CaTiV(PO4)3 (Cc) | r²SCAN+U | magnetization M 0.11 μ_B/atom